Calculated properties

Q: What does r2SCAN meta-GGA give for vanadyl arsenate (VO(AsO4)) (Pnma)?
A: The ΔE_hull is 0.0 meV atom⁻¹, the cohesive energy per atom is 4.97 eV per atom and the density is 3.77 g/cm^3.

Q: What does r2SCAN meta-GGA give for CuBiSCl2 (Cmcm)?
A: The ΔE_hull is 31 meV atom⁻¹, the cohesive energy per atom is 3.08 eV per atom, the density is 5.68 g/cm^3 and the ΔEf with SOC is -0.667 eV per atom.

Q: What does r2SCAN+U give for TiNi4GeO8 (F-43m)?
A: The ΔE_hull is 2 meV atom⁻¹ and the density is 5.62 g/cm^3.

Task: estimate the r2SCAN+U+rVV10 result for SnTiKCl6 (C2/c).
Answer: ΔE_hull 34 meV atom⁻¹, density 2.65 g/cm^3 and ΔEf with SOC -1.707 eV per atom

Task: estimate the r2SCAN+rVV10 result for ZrHgI2 (R3m).
Answer: ΔE_hull 104 meV atom⁻¹, cohesive energy per atom 3.10 eV per atom, density 6.86 g/cm^3 and ΔEf with SOC -0.660 eV per atom

Task: estimate the r2SCAN meta-GGA result for In3Al13S21 (Cm).
Answer: ΔE_hull 7 meV atom⁻¹, cohesive energy per atom 4.29 eV per atom and density 2.64 g/cm^3

Q: What does r2SCAN+U give for FrCrC2O6 (R-3)?
A: The ΔE_hull is 0.0 meV atom⁻¹, the density is 4.64 g/cm^3 and the ΔEf with SOC is -1.888 eV per atom.

Task: estimate the r2SCAN+U+rVV10 result for MnSrLiCl6 (C2).
Answer: ΔE_hull 49 meV atom⁻¹ and density 2.76 g/cm^3